Fr2PuCl6 (space group P-3m1) was studied in r2SCAN+rVV10, where its me*[001] equals 17 mₑ.
Within r2SCAN+rVV10, C₂₈H₃₄ (space group #2) is found to have a conduction-band effective mass at 8° from the a axis of 2.9 mₑ and an electron effective mass at 10° from the normal to the ac plane of 14 mₑ.
Within r2SCAN+U, KFeTeO6 (space group P312) is found to have a conduction-band effective mass parallel to the ab plane of 2.5 mₑ and a me*[001] of 11 mₑ.
Within DFT (r2SCAN), AgLiSe (space group #70) is found to have an effective mass of electrons along the crystallographic b axis of 0.20 mₑ, a me*[001] of 0.30 mₑ and an electron effective mass me* along the a direction of 0.55 mₑ.
AuKCsH₃ (space group #194) was studied in DFT (r2SCAN), where its conduction-band effective mass parallel to the ab plane equals 1.6 mₑ and its me*[001] equals 0.33 mₑ.
V₃LaSr₃O₁₂ (space group #8) was studied in DFT (r2SCAN), where its effective mass of electrons along the crystallographic b axis equals 2.4 mₑ, its conduction-band effective mass along the bc-plane normal equals 7.2 mₑ and its me*[001] equals 33 mₑ.
Within r2SCAN+U, Sr3Mn2NbO9 (space group P-3m1) is found to have a conduction-band effective mass parallel to the ab plane of 0.79 mₑ and a me*[001] of 1.1 mₑ.
LaPuCd2As2O2 (space group P4mm) was studied in DFT (r2SCAN), where its conduction-band effective mass parallel to the ab plane equals 25 mₑ.
ZrCl₂ (space group #2) was studied in r2SCAN+rVV10, where its conduction-band effective mass at 5° to the b direction equals 1.3 mₑ, its me* (23° from c*) equals 9.7 mₑ and its effective mass of conduction electrons along a direction inclined 4° to the reciprocal lattice vector a* equals 32 mₑ.
TiCe₃K₄S₈ (space group #166) was studied in r2SCAN+rVV10, where its conduction-band effective mass parallel to the ab plane equals 2.4 mₑ and its me*[001] equals 2.5 mₑ.
Within r2SCAN+rVV10, UAcK₂S₄ (space group #10) is found to have an effective mass of electrons along the crystallographic b axis of 0.35 mₑ, an effective mass of conduction electrons along a direction inclined 7° to the reciprocal lattice vector a* of 0.51 mₑ and an electron effective mass along a direction 7° from [001] of 0.77 mₑ.
LiPd2O4 (space group Imma) was studied in DFT (r2SCAN), where its electron effective mass me* along the a direction equals 0.85 mₑ, its me*[001] equals 0.92 mₑ and its effective mass of electrons along the crystallographic b axis equals 1.1 mₑ.